{"compound": "Sr2Mn2O5", "space_group": "Cmmm", "method": "r2SCAN+U shifted to the HSE06 gap", "computed onset above band gap [eV]": 0.38, "onset of direct absorption at 10 per μm [eV]": 3.09, "direct absorption at 589 nm [per μm]": 0.00, "efficiency of an ideal solar cell 0.5 μm thick by direct absorption [%]": 11.2}
{"compound": "Tl3OAt", "space_group": "P63/mmc", "method": "r2SCAN shifted to the HSE06 gap with spin–orbit coupling", "computed onset above band gap [eV]": 0.03, "onset of direct absorption at 10 per μm [eV]": 1.90, "direct absorption at 589 nm [per μm]": 22, "efficiency of an ideal solar cell 0.5 μm thick by direct absorption [%]": 31.9}
{"compound": "Sr4As2O", "space_group": "P21/m", "method": "r2SCAN+rVV10 shifted to the HSE06 gap", "computed onset above band gap [eV]": 0.48, "onset of direct absorption at 10 per μm [eV]": 1.96, "direct absorption at 589 nm [per μm]": 12, "efficiency of an ideal solar cell 0.5 μm thick by direct absorption [%]": 21.2}
{"compound": "zirconium trichloride", "space_group": "C2/m", "method": "r2SCAN+rVV10 shifted to the HSE06 gap", "computed onset above band gap [eV]": 0.19, "onset of direct absorption at 10 per μm [eV]": 3.36, "direct absorption at 589 nm [per μm]": 3.3, "efficiency of an ideal solar cell 0.5 μm thick by direct absorption [%]": 20.5}
{"compound": "Cu2(SO4)3", "space_group": "C2/c", "method": "r2SCAN shifted to the HSE06 gap", "computed onset above band gap [eV]": 0.06, "onset of direct absorption at 10 per μm [eV]": 1.71, "direct absorption at 589 nm [per μm]": 52, "efficiency of an ideal solar cell 0.5 μm thick by direct absorption [%]": 29.6}
{"compound": "Ba3AsN", "space_group": "C2/m", "method": "r2SCAN+rVV10 shifted to the HSE06 gap", "computed onset above band gap [eV]": 0.28, "onset of direct absorption at 10 per μm [eV]": 2.20, "direct absorption at 589 nm [per μm]": 7.6, "efficiency of an ideal solar cell 0.5 μm thick by direct absorption [%]": 23.4}
{"compound": "Bi2NiAlO6", "space_group": "R3", "method": "r2SCAN+U shifted to the HSE06 gap", "computed onset above band gap [eV]": 0.29, "onset of direct absorption at 10 per μm [eV]": 1.30, "direct absorption at 589 nm [per μm]": 31, "efficiency of an ideal solar cell 0.5 μm thick by direct absorption [%]": 23.3}
{"compound": "K2RuOF4", "space_group": "Pbam", "method": "r2SCAN shifted to the HSE06 gap", "computed onset above band gap [eV]": 0.14, "onset of direct absorption at 10 per μm [eV]": 2.85, "direct absorption at 589 nm [per μm]": 0.00, "efficiency of an ideal solar cell 0.5 μm thick by direct absorption [%]": 6.9}
{"compound": "FrRb3Na2Bi2", "space_group": "P3m1", "method": "r2SCAN+rVV10 shifted to the HSE06 gap", "computed onset above band gap [eV]": 0.26, "onset of direct absorption at 10 per μm [eV]": 1.72, "direct absorption at 589 nm [per μm]": 29, "efficiency of an ideal solar cell 0.5 μm thick by direct absorption [%]": 5.7}
{"compound": "LiSm2FeO6", "space_group": "R-3", "method": "r2SCAN+U shifted to the HSE06 gap", "remark": "4f levels left out", "computed onset above band gap [eV]": 0.15, "onset of direct absorption at 10 per μm [eV]": 2.99, "direct absorption at 589 nm [per μm]": 0.00, "efficiency of an ideal solar cell 0.5 μm thick by direct absorption [%]": 7.1}
{"compound": "SrAsH", "space_group": "P21/m", "method": "r2SCAN shifted to the HSE06 gap", "computed onset above band gap [eV]": 1.02, "onset of direct absorption at 10 per μm [eV]": 2.46, "direct absorption at 589 nm [per μm]": 0.27, "efficiency of an ideal solar cell 0.5 μm thick by direct absorption [%]": 11.1}
{"compound": "CaYbH2Cl2", "space_group": "P4mm", "method": "r2SCAN shifted to the HSE06 gap with spin–orbit coupling", "computed onset above band gap [eV]": 0.03, "onset of direct absorption at 10 per μm [eV]": 2.51, "direct absorption at 589 nm [per μm]": 0.00, "efficiency of an ideal solar cell 0.5 μm thick by direct absorption [%]": 16.9}
{"compound": "NaAgUSe3", "space_group": "Cmcm", "method": "r2SCAN+rVV10 shifted to the HSE06 gap", "computed onset above band gap [eV]": 0.18, "onset of direct absorption at 10 per μm [eV]": 2.43, "direct absorption at 589 nm [per μm]": 0.00, "efficiency of an ideal solar cell 0.5 μm thick by direct absorption [%]": 13.5}
{"compound": "Cd2PbSb2", "space_group": "P-3m1", "method": "r2SCAN+rVV10 shifted to the HSE06 gap", "computed onset above band gap [eV]": 0.49, "onset of direct absorption at 10 per μm [eV]": 1.08, "direct absorption at 589 nm [per μm]": 140, "efficiency of an ideal solar cell 0.5 μm thick by direct absorption [%]": 4.7}
{"compound": "Cs2Rb2CdP2", "space_group": "R-3m", "method": "r2SCAN+rVV10 shifted to the HSE06 gap", "computed onset above band gap [eV]": 0.78, "onset of direct absorption at 10 per μm [eV]": 2.45, "direct absorption at 589 nm [per μm]": 1.0, "efficiency of an ideal solar cell 0.5 μm thick by direct absorption [%]": 12.1}
{"compound": "Ba5SiBi2", "space_group": "Pnma", "method": "r2SCAN+rVV10 shifted to the HSE06 gap", "computed onset above band gap [eV]": 0.07, "onset of direct absorption at 10 per μm [eV]": 1.27, "direct absorption at 589 nm [per μm]": 42, "efficiency of an ideal solar cell 0.5 μm thick by direct absorption [%]": 26.9}
{"compound": "Sr2YF8", "space_group": "P-1", "method": "r2SCAN shifted to the HSE06 gap", "computed onset above band gap [eV]": 0.01, "onset of direct absorption at 10 per μm [eV]": 3.00, "direct absorption at 589 nm [per μm]": 0.00, "efficiency of an ideal solar cell 0.5 μm thick by direct absorption [%]": 12.7}
{"compound": "Rb3ScSb2Te6", "space_group": "C2/m", "method": "r2SCAN+rVV10 shifted to the HSE06 gap", "computed onset above band gap [eV]": 0.11, "onset of direct absorption at 10 per μm [eV]": 1.84, "direct absorption at 589 nm [per μm]": 35, "efficiency of an ideal solar cell 0.5 μm thick by direct absorption [%]": 24.7}
{"compound": "Li2YPuS4", "space_group": "P2/m", "method": "r2SCAN shifted to the HSE06 gap", "computed onset above band gap [eV]": 0.22, "onset of direct absorption at 10 per μm [eV]": 2.87, "direct absorption at 589 nm [per μm]": 3.1, "efficiency of an ideal solar cell 0.5 μm thick by direct absorption [%]": 21.0}
{"compound": "Li2P3", "space_group": "C2/m", "method": "r2SCAN shifted to the HSE06 gap", "computed onset above band gap [eV]": 0.14, "onset of direct absorption at 10 per μm [eV]": 2.65, "direct absorption at 589 nm [per μm]": 2.4, "efficiency of an ideal solar cell 0.5 μm thick by direct absorption [%]": 26.6}
{"compound": "LiAcRuH6", "space_group": "P-6m2", "method": "r2SCAN shifted to the HSE06 gap", "computed onset above band gap [eV]": 0.45, "onset of direct absorption at 10 per μm [eV]": 2.52, "direct absorption at 589 nm [per μm]": 7.1, "efficiency of an ideal solar cell 0.5 μm thick by direct absorption [%]": 20.1}
{"compound": "ordered W0.5Mo0.5TeSe", "space_group": "P3m1", "method": "r2SCAN+rVV10 shifted to the HSE06 gap", "computed onset above band gap [eV]": 0.86, "onset of direct absorption at 10 per μm [eV]": 1.65, "direct absorption at 589 nm [per μm]": 27, "efficiency of an ideal solar cell 0.5 μm thick by direct absorption [%]": 10.2}
{"compound": "BaMo(PO4)2", "space_group": "P-3", "method": "r2SCAN+U shifted to the HSE06 gap", "computed onset above band gap [eV]": 0.20, "onset of direct absorption at 10 per μm [eV]": 3.53, "direct absorption at 589 nm [per μm]": 0.00, "efficiency of an ideal solar cell 0.5 μm thick by direct absorption [%]": 10.0}
{"compound": "Li2OsBr6", "space_group": "P-31m", "method": "r2SCAN+rVV10 shifted to the HSE06 gap", "computed onset above band gap [eV]": 0.01, "direct absorption at 589 nm [per μm]": 4.2, "efficiency of an ideal solar cell 0.5 μm thick by direct absorption [%]": 29.6}
{"compound": "BaPbSe2", "space_group": "Pmm2", "method": "r2SCAN shifted to the HSE06 gap with spin–orbit coupling", "computed onset above band gap [eV]": 0.16, "onset of direct absorption at 10 per μm [eV]": 1.80, "direct absorption at 589 nm [per μm]": 20, "efficiency of an ideal solar cell 0.5 μm thick by direct absorption [%]": 25.0}
{"compound": "KNaCeBr6", "space_group": "P42nm", "method": "r2SCAN+rVV10 shifted to the HSE06 gap", "computed onset above band gap [eV]": 0.18, "onset of direct absorption at 10 per μm [eV]": 2.81, "direct absorption at 589 nm [per μm]": 0.00, "efficiency of an ideal solar cell 0.5 μm thick by direct absorption [%]": 11.8}
{"compound": "BaGeS2", "space_group": "P21/c", "method": "r2SCAN+rVV10 shifted to the HSE06 gap", "computed onset above band gap [eV]": 0.09, "onset of direct absorption at 10 per μm [eV]": 3.12, "direct absorption at 589 nm [per μm]": 0.00, "efficiency of an ideal solar cell 0.5 μm thick by direct absorption [%]": 8.5}
{"compound": "Cs3Ac3PuS8", "space_group": "R-3m", "method": "r2SCAN+rVV10 shifted to the HSE06 gap", "computed onset above band gap [eV]": 0.20, "onset of direct absorption at 10 per μm [eV]": 4.05, "direct absorption at 589 nm [per μm]": 0.083, "efficiency of an ideal solar cell 0.5 μm thick by direct absorption [%]": 15.2}
{"compound": "FeInIrO6", "space_group": "P-31c", "method": "r2SCAN+U shifted to the HSE06 gap", "computed onset above band gap [eV]": 0.01, "onset of direct absorption at 10 per μm [eV]": 1.49, "direct absorption at 589 nm [per μm]": 54, "efficiency of an ideal solar cell 0.5 μm thick by direct absorption [%]": 32.6}
{"compound": "Sr2CeCrO6", "space_group": "P21/c", "method": "r2SCAN+U shifted to the HSE06 gap", "computed onset above band gap [eV]": 0.23, "onset of direct absorption at 10 per μm [eV]": 2.83, "direct absorption at 589 nm [per μm]": 0.00, "efficiency of an ideal solar cell 0.5 μm thick by direct absorption [%]": 7.8}
{"compound": "GaIrSe3", "space_group": "P21/m", "method": "r2SCAN+rVV10 shifted to the HSE06 gap", "computed onset above band gap [eV]": 0.25, "onset of direct absorption at 10 per μm [eV]": 2.25, "direct absorption at 589 nm [per μm]": 8.9, "efficiency of an ideal solar cell 0.5 μm thick by direct absorption [%]": 23.0}
{"compound": "LiCuZrSeS2", "space_group": "Cmcm", "method": "r2SCAN shifted to the HSE06 gap", "computed onset above band gap [eV]": 0.03, "onset of direct absorption at 10 per μm [eV]": 2.44, "direct absorption at 589 nm [per μm]": 4.9, "efficiency of an ideal solar cell 0.5 μm thick by direct absorption [%]": 27.3}